Calculated properties

PBEsol+DMFT predicts that tetragonal Pd1 Ti1 [P4/mmm] has an electronic specific heat coefficient of 9.208 mJ/(mol K²).

PBEsol+DMFT gives CoNiCd2 [P4/mmm] an electronic specific heat coefficient of 59.40 mJ/(mol K²).

PBEsol+DMFT predicts that hexagonal As2 Cu1 La1 Na1 Ni1 [P-6m2] (under biaxial strain of -1.6% in the (0001) plane) has an electronic specific heat coefficient of 4.728 mJ/(mol K²).

PBEsol+DMFT gives orthorhombic B2 Cr2 In1 [Cmmm] (uniaxial strain ε = +1.5% along [010]) an electronic specific heat coefficient of 12.085 mJ/(mol K²).